{"formula": "Ti2RuNiBi2", "sg": "I-42d", "xc": "HSE06", "conventional cell volume [Å³]": 456.2, "number of atoms in the cell": 24, "volume per atom [Å³]": 19.01}
{"formula": "monoclinic Cu₂H₂OS", "sg": "Pm, no. 6", "xc": "PBE", "conventional cell volume (6 atoms) [Å³]": 71.21}
{"formula": "cubic BiNi₂", "sg": "Fd3̄m, no. 227", "xc": "TPSS", "conventional cell volume [Å³]": 370.0, "number of atoms in the cell": 24}
{"formula": "cubic LuOs₄U", "sg": "F4̄3m, no. 216", "xc": "r2SCAN", "conventional cell volume [Å³]": 422.9, "number of atoms in the cell": 24}
{"formula": "CsCl-type MnRh", "xc": "r2SCAN+rVV10", "conventional cell volume (Z = 1) [Å³]": 27.45}
{"formula": "hexagonal CaGa₆Ni₄", "sg": "P6̄m2, no. 187", "xc": "PBEsol", "conventional cell volume [Å³]": 159.6, "number of atoms in the cell": 11}
{"formula": "rhombohedral AlIn₄P₅", "sg": "R3m, no. 160", "xc": "MACE-MPA-0 (machine-learned potential)", "conventional cell volume (hexagonal axes) [Å³]": 761.8, "number of formula units Z": 3}
{"formula": "trigonal HfN₄NaTi₂", "sg": "P3m1, no. 156", "xc": "r2SCAN", "conventional cell volume (Z = 1) [Å³]": 89.28}
{"formula": "Ba2InO3Cl", "sg": "P4/nmm", "xc": "BEEF-vdW", "conventional cell volume (Z = 2) [Å³]": 282.6}
{"formula": "rhombohedral AuO₂V", "sg": "R3̄m, no. 166", "xc": "PW91", "remark": "doubtful: it relaxed to a cell whose proportions differ from the given one's by over 8%", "conventional cell volume (hexagonal axes, 12 atoms) [Å³]": 164.4, "volume per atom [Å³]": 13.70}
{"formula": "rhombohedral RbSnBr₃ (rubidium tin bromide)", "sg": "R3̄c, no. 167", "xc": "LDA", "conventional cell volume (hexagonal axes) [Å³]": 1039, "number of formula units Z": 6}
{"formula": "cubic MgRh₂Zn", "sg": "Fm3̄m, no. 225", "xc": "vdW-DF-C09", "conventional cell volume [Å³]": 222.4, "number of formula units Z": 4, "volume per atom [Å³]": 13.90}
{"formula": "orthorhombic CaMgO₁₀Ti₄", "sg": "Amm2, no. 38", "xc": "MACE-MPA-0 (machine-learned potential)", "conventional cell volume (Z = 2) [Å³]": 460.6}
{"formula": "MgLu2IrO6", "sg": "R-3", "xc": "vdW-DF", "conventional cell volume (hexagonal axes) [Å³]": 372.0, "number of formula units Z": 3}
{"formula": "triclinic Cs₁₀Ga₉H₄MnO₂₄", "sg": "P1, no. 1", "xc": "r2SCAN+rVV10", "conventional cell volume [Å³]": 812.2, "number of formula units Z": 1, "volume per atom [Å³]": 16.92}
{"formula": "NaRbTe", "sg": "F-43m", "xc": "WC", "conventional cell volume [Å³]": 505.9, "number of formula units Z": 4, "volume per atom [Å³]": 42.16}